DFT results

| Compound | Symmetry | Method | Remark | Result |
|---|---|---|---|---|
| Fe6 O7 Zn1 | C2, #5 | r2SCAN+U | - | volume of the conventional unit cell (Z = 2) 285.6 Å³ |
| Cd3 Cl3 Sb1 | Pm-3m, #221 | SCAN | - | conventional cell volume (7 atoms) 180.4 Å³ |
| Ca1 O10 Sr1 Ti4 | P1, #1 | MACE-MPA-0 (machine-learned potential) | - | cell volume V 215.9 Å³; number of formula units Z 1 |
| antiperovskite Sr$_3$PbO | Pm-3m, #221 | WC | - | unit cell volume (5 atoms) 134.3 Å³ |
| antipovite (Cu$_5$O$_2$(PO$_4$)$_2$) | - | r2SCAN+U+rVV10 | - | cell volume 183.4 Å³; number of atoms in the cell 17 |
| As2 Ca1 Mg1 Rb2 | P-4m2, #115 | LDA | - | conventional cell volume 177.7 Å³; number of formula units Z 1; volume per atom 29.62 Å³ |
| Fe1 Mn1 | R-3m, #166 | BEEF-vdW | not the ground state; doubtful | conventional cell volume (hexagonal axes) 63.29 Å³; number of formula units Z 3 |
| Cd3 Hg1 Se1 Te3 | R3m, #160 | vdW-DF2 | - | unit cell volume (hexagonal axes) 912.2 Å³; number of formula units Z 3 |
| Mg2CoCuAl4 | Amm2 | r2SCAN | - | unit cell volume 253.1 Å³; number of atoms in the cell 16; volume per atom 15.82 Å³ |
| Mg2 N4 Nb1 Sc1 | P2/m, #10 | r2SCAN | - | conventional cell volume (Z = 1) 85.44 Å³ |
| BaCa | R-3m | r2SCAN | - | volume of the conventional unit cell (hexagonal axes) 317.5 Å³; number of atoms in the cell 6; volume per atom 52.91 Å³ |
| Ni2 Si2 Y1 | I4/mmm, #139 | LAK | - | volume of the unit cell (10 atoms) 151.7 Å³ |